{"formula": "TiN(110)/monolayer BiOCl contact", "xc": "r2SCAN+rVV10", "remark": "the sheet didn't stay whole", "unrelaxed work of separation [J/m²]": 2.474, "spacing [Å]": 2.279, "work function of the contact [eV]": 3.103, "change of vacuum level on adding the sheet [eV]": 1.469}
{"formula": "Au(111)/monolayer WSSe (S side down) contact", "xc": "r2SCAN+rVV10", "unrelaxed work of separation [J/m²]": 0.609, "spacing [Å]": 2.848, "work function of the contact [eV]": 5.247, "change of vacuum level on adding the sheet [eV]": -1.293}
{"formula": "HfN(100)/monolayer BiOCl contact", "xc": "r2SCAN+rVV10", "remark": "the sheet didn't stay whole", "unrelaxed work of separation [J/m²]": 1.072, "spacing [Å]": 2.696, "work function of the contact [eV]": 2.252, "change of vacuum level on adding the sheet [eV]": 1.645}
{"formula": "Ag(110)/monolayer BiOI contact", "xc": "r2SCAN+rVV10", "unrelaxed work of separation [J/m²]": 0.518, "spacing [Å]": 2.653, "work function of the contact [eV]": 4.170}
{"formula": "Mo(110)/monolayer antimonene contact", "xc": "r2SCAN+rVV10", "unrelaxed work of separation [J/m²]": 1.787, "spacing [Å]": 2.52, "work function of the contact [eV]": 4.631, "change of vacuum level on adding the sheet [eV]": -0.288}
{"formula": "TaN(100)/monolayer GaS contact", "xc": "r2SCAN+rVV10", "remark": "the sheet didn't stay whole", "unrelaxed work of separation [J/m²]": 2.03, "spacing [Å]": 2.55, "work function of the contact [eV]": 3.10, "change of vacuum level on adding the sheet [eV]": 1.18}
{"formula": "TaC(100)/monolayer MoSe2 contact", "xc": "r2SCAN+rVV10", "unrelaxed work of separation [J/m²]": 0.652, "spacing [Å]": 3.07, "work function of the contact [eV]": 3.65, "change of vacuum level on adding the sheet [eV]": 0.482}
{"formula": "HfSiS/monolayer PdSe2 contact", "xc": "r2SCAN+rVV10", "unrelaxed work of separation [J/m²]": 0.282, "spacing [Å]": 3.092, "work function of the contact [eV]": 4.765, "change of vacuum level on adding the sheet [eV]": -0.012}